HfZrSi2O8 (P2)
functional: MACE-MPA-0 (machine-learned potential)
unit cell volume: 121.7 Å³
number of atoms in the cell: 12

cubic perovskite CsCdF3 (Pm-3m, no. 221)
functional: r2SCAN
unit cell volume: 89.48 Å³
number of atoms in the cell: 5

trigonal TiRhZn (P-3m1, no. 164)
functional: r2SCAN
unit cell volume: 86.58 Å³
number of atoms in the cell: 6

monoclinic Mg48Si34O85(OH)62 (Pm, no. 6)
functional: revPBE+D3
unit cell volume (Z = 1): 2904 Å³

rock-salt RbF (Fm-3m, no. 225)
functional: LDA
unit cell volume: 163.0 Å³
number of atoms in the cell: 8

RbKCdTe2 (I-4m2)
functional: HSE06
unit cell volume: 400.4 Å³
number of formula units Z: 2

CsVCl3 (P63/mmc)
functional: PBEsol
unit cell volume (10 atoms): 256.6 Å³

PbZnO2(OH)2 (P21/c)
functional: r2SCAN+rVV10
unit cell volume: 153.4 Å³
number of atoms in the cell: 16
volume per atom: 9.590 Å³

monoclinic Ti2SnS4Te2 (Cm, no. 8)
functional: r2SCAN+rVV10
unit cell volume: 444.7 Å³
number of formula units Z: 2

tetragonal RbTl2CuCl5 (I4/mcm, no. 140)
functional: r2SCAN+rVV10
unit cell volume: 964.1 Å³
number of atoms in the cell: 36

trigonal Na2B3N3S (P321, no. 150)
functional: r2SCAN+rVV10
unit cell volume (Z = 1): 126.9 Å³

monoclinic CaFeIn3O4 (Cm, no. 8)
functional: r2SCAN
unit cell volume (144 atoms): 2036 Å³

trigonal GaB2N2P (P3m1, no. 156)
functional: HSE06+D3(BJ)
unit cell volume (12 atoms): 124.9 Å³

orthorhombic Hf3Nb5N8 (Pmm2, no. 25)
functional: PBEsol
unit cell volume: 172.6 Å³
number of atoms in the cell: 16

BiB3O6 (Pca21)
functional: r2SCAN
unit cell volume (40 atoms): 353.2 Å³
volume per atom: 8.830 Å³

MnRu3Ga2 (P2/m)
functional: PBEsol
unit cell volume: 78.80 Å³
number of atoms in the cell: 6